r2SCAN+U gives CuZnNiO3 in P-1, #2 a cell volume (Z = 12) of 702.0 Å³ and a volume per atom of 9.750 Å³.
PBE predicts that ScCd2 in I4_1/amd, #141 has a unit-cell volume (Z = 8) of 529.5 Å³ and a volume per atom of 22.06 Å³.
LDA gives Sn4GeSi3 in R3m, #160 a unit-cell volume (hexagonal axes) of 625.6 Å³ and a number of formula units Z of 3.
HSE06 predicts that Ti2CoNiSi4 in Pm, #6 has a cell volume V of 100.8 Å³ and a number of formula units Z of 1.
PBE+D3(BJ) gives chalcopyrite zinc tin phosphide in I-42d, #122 a cell volume of 365.7 Å³ and a number of formula units Z of 4.
MACE-MPA-0 (machine-learned potential) gives InB3N4 in P-4m2, #115 a unit cell volume (8 atoms) of 63.58 Å³ and a volume per atom of 7.948 Å³.
MACE-MPA-0 (machine-learned potential) gives ScPb2BiO6 in P2_1/c, #14 a unit-cell volume (20 atoms) of 292.4 Å³.
r²SCAN gives ScOs2 in P63/mmc a volume of the conventional unit cell of 198.1 Å³ and a number of atoms in the cell of 12.
MACE-MPA-0 (machine-learned potential) gives SrZrP2O8 in C2/m, #12 a cell volume V (Z = 2) of 352.6 Å³.
r²SCAN gives KScHf3CN4 in R3m, #160 a unit cell volume (hexagonal axes) of 394.8 Å³ and a number of atoms in the cell of 30.
PBE predicts that RuFe in Cmmm, #65 has a unit cell volume (Z = 2) of 53.05 Å³.
PBEsol gives Li2AgTaSeS3 in P1, #1 a volume of the conventional unit cell (16 atoms) of 407.5 Å³.
HSE03 gives Ca3AlO in Pm-3m, #221 a unit cell volume of 113.2 Å³, a number of formula units Z of 1 and a volume per atom of 22.65 Å³.
Stillinger-Weber (force field) gives Zn6SSe2Te3 in Amm2 a conventional cell volume of 1207 Å³ and a number of atoms in the cell of 48.
r²SCAN gives CoPt2 in Immm, #71 a conventional cell volume of 84.53 Å³ and a number of atoms in the cell of 6.
LDA gives L12 LaSn3 in Pm-3m a cell volume V of 102.8 Å³, a number of atoms in the cell of 4 and a volume per atom of 25.71 Å³.
r²SCAN predicts that TlGaSnSe4 in I222, #23 has a unit cell volume of 437.5 Å³ and a number of formula units Z of 2.
r2SCAN+rVV10 predicts that ordered Rb0.5K0.5S in P-62m, #189 has a unit cell volume (12 atoms) of 382.4 Å³.
LDA predicts that Ga2BAs3 in P3m1 has a cell volume of 114.6 Å³, a number of formula units Z of 1 and a volume per atom of 19.11 Å³.
r²SCAN gives Mg3Tl in I4/mmm, #139 a cell volume of 181.9 Å³ and a number of formula units Z of 2.
WC gives BN (boron nitride) in F-43m, #216 a cell volume (8 atoms) of 47.34 Å³.
HSE06 gives CuAlSi2As4 in I-4, #82 a unit-cell volume (Z = 2) of 338.4 Å³.
HSE06 predicts that LaYO3 (lanthanum yttrium oxide) in P-6m2, #187 has a unit cell volume of 102.3 Å³ and a number of atoms in the cell of 5.
PBE gives HfNbC2 in Pmmn, #59 a cell volume V of 94.84 Å³ and a number of atoms in the cell of 8.
PET-OMat-S (machine-learned potential) gives RuCoIrPtSi8 in Pmm2, #25 a unit cell volume (12 atoms) of 180.1 Å³ and a volume per atom of 15.01 Å³.
r²SCAN predicts that ZnIn3AsSe4 in P1, #1 has a cell volume V (Z = 1) of 251.8 Å³.
r²SCAN gives La2Al3I12Br3 in R32, #155 a volume of the unit cell (hexagonal axes, 60 atoms) of 4088 Å³.
RPBE gives CsAg5Te3 in P4_2/mnm, #136 a volume of the unit cell (Z = 4) of 1115 Å³.
r2SCAN+U predicts that Tl4TiSnO6 in Pmn2_1, #31 has a conventional cell volume (24 atoms) of 494.6 Å³.
r2SCAN+rVV10 gives ordered Mg0.5Hg0.5Se0.5S0.5 in R3m, #160 a volume of the unit cell (hexagonal axes, 12 atoms) of 307.9 Å³.
SevenNet-0 (machine-learned potential) predicts that MnFe3Pt2Co2 in Amm2, #38 (remark: doubtful: it relaxed to a cell whose proportions differ from the given one's by over 8%) has a unit-cell volume (16 atoms) of 198.5 Å³.
r²SCAN predicts that mullite-type Bi2Fe4O9 has a unit-cell volume (30 atoms) of 406.5 Å³.